Within r2SCAN+rVV10, Ba₆Bi₂NS in Fm-3m, #225 is found to have an energy above hull (E_hull) of 102 meV/atom, an E_coh per atom of 3.87 eV per atom, a density of states at the Fermi level of 0.47 per eV per atom, an unenhanced Sommerfeld coefficient γ of 11.1 mJ/(mol K²), a crystal density of 5.74 g/cm3 and a formation enthalpy with spin-orbit coupling of -1.227 eV per atom.

Y₆SnP₂Se₃ in C2/m, #12 was studied in DFT (r2SCAN), where its energy above hull (E_hull) equals 30 meV/atom, its E_coh per atom equals 5.36 eV per atom, its density of states at the Fermi level equals 0.32 per eV per atom, its unenhanced Sommerfeld coefficient γ equals 9.0 mJ/(mol K²), its crystal density equals 5.31 g/cm3 and its formation enthalpy with spin-orbit coupling equals -1.828 eV per atom.